crystal	space group	system	functional	harmonic heat capacity at 298 K by a learned potential [J/(mol K)]	experimental value
tetragonal TiMoH3	P4/nmm	element: H	a learned potential, harmonic, at constant volume, on a structure that the potential relaxed and DFT didn't	52.0	-
tetragonal KNaAl2Se4	I422	element: Na	a learned potential, harmonic, at constant volume, on a structure that the potential relaxed and DFT didn't	184.0	-
KYTe2	R-3m	element: Te	a learned potential, harmonic, at constant volume, on a structure that the potential relaxed and DFT didn't	97.2	-
tetragonal K2Hg6S7	P-42_1m	element: K	a learned potential, harmonic, at constant volume, on a structure that the potential relaxed and DFT didn't	352	-
Hf2MoGe2	P4/mbm	element: Ge	a learned potential, harmonic, at constant volume, on a structure that the potential relaxed and DFT didn't	117.0	-
monoclinic LiAlSi3O8	C2	element: Li	a learned potential, harmonic, at constant volume, on a structure that the potential relaxed and DFT didn't	199	-
Ba2Ta4Se5S3	Cm	-	PET-MAD, harmonic, at constant volume, on a structure that the potential relaxed and DFT didn't	325	-
CuBe2InTe4	I-4	-	a learned potential, harmonic, at constant volume, on a structure that the potential relaxed and DFT didn't	179.2	-
cubic RbVF3	Pm-3m	element: V	a learned potential, harmonic, at constant volume, on a structure that the potential relaxed and DFT didn't	110.0	-
rhombohedral KNaB2O4	R3	element: Na	a learned potential, harmonic, at constant volume, on a structure that the potential relaxed and DFT didn't	128.8	-
monoclinic NaAlSi3O8	P2_1	element: Na	a learned potential, harmonic, at constant volume, on a structure that the potential relaxed and DFT didn't	202	NaAlSi3O8 (low albite, P-1): heat capacity 205.1 J/(mol K) (298 K)
orthorhombic NaMgCl3	Pnma	element: Na	a learned potential, harmonic, at constant volume, on a structure that the potential relaxed and DFT didn't	116.5	-